Compound; Symmetry; System; Method; Remark; Result
HoAgSn; P63mc; holes; HSE06; -; "Seebeck coefficient at 900 K and a carrier concentration of 1e+18 cm⁻³ -26 μV/K; Seebeck coefficient at 900 K and a carrier concentration of 1e+19 cm⁻³ -26 μV/K; Seebeck coefficient at 900 K and a carrier concentration of 1e+20 cm⁻³ -24 μV/K; Seebeck coefficient at 900 K and a carrier concentration of 1e+21 cm⁻³ 15 μV/K"
CsLiSnAs2; No. 12; -; r2SCAN + spin-orbit coupling; -; "spin-orbit-induced spin splitting in the valence band 0.00 meV; valence-band spin-splitting coefficient α 0.00 eV Å; spin-orbit-induced spin splitting in the conduction band 0.00 meV; spin-splitting parameter α of the conduction band 0.00 eV Å"
La3ThW6O24; P1; -; HSE06; -; formation energy per atom -2.68 eV per atom
La11Pd4Al9; No. 65; -; r2SCAN; -; volume per atom 25.9 Å^3/atom
La3CuO6; No. 10; -; r2SCAN; -; "dν/dP of the highest-wavenumber mode 5.1 cm-1/GPa; Grueneisen coefficient of the highest-lying vibrational mode 1.07; lowest mode Grüneisen parameter γi, excluding modes below 50 cm-1 0.74; bulk modulus of elasticity 126 GPa"
MgMnV4O12; No. 5; -; r2SCAN+U; -; "me* along c 4.9 m_0; electron effective mass perpendicular to the bc plane 28 m_0; electron effective mass along [010] 44 m_0"
MgCdCu3Ga; P63mc; -; r2SCAN; -; formation energy per atom -0.17 eV per atom
Ba2CuAl; No. 160; -; r2SCAN+rVV10; -; "occupation n_5p per Ba atom 6.0; barium 5p band centre (filled states only, Fermi level at zero) -14.24 eV; occupation n_3d per Cu atom 9.8; copper 3d band centre (filled states only, Fermi level at zero) -3.03 eV; occupation n_3p per Al atom 3.1; aluminum 3p band centre (filled states only, Fermi level at zero) -1.55 eV"
Fe4RhPd4; I4/mmm; -; r2SCAN; -; "saturation magnetisation μ_0M_s 1.42 T; degree of spin polarisation at the Fermi energy -46 %"
Ca2(O2)F2; No. 64; -; HSE06; -; computed band-gap energy 5.41 eV
Li3ScU2S6; C2/m; -; r2SCAN; -; "Sc-projected spin moment magnitude from a calculation with spin-orbit coupling 0.17 μ_B; U-projected spin moment magnitude from a calculation with spin-orbit coupling 2.32 μ_B; spin contribution to the total magnetic moment with SOC 5.77 μB per formula unit"
Mn2AgAl3; No. 123; -; r2SCAN; metallic, and in good metals electrons carry most of the heat; "K/G 1.62; speed of longitudinal sound waves 5.76 km s⁻¹; shear sound velocity 3.35 km s⁻¹; mean sound velocity vm 3.72 km s⁻¹; ΘD 453 K; minimum lattice contribution to the thermal conductivity 1.2 W/m-K"